1. NaAgScInO4 in P21/m, (101) surface: r²SCAN E_surf 0.8 J/m²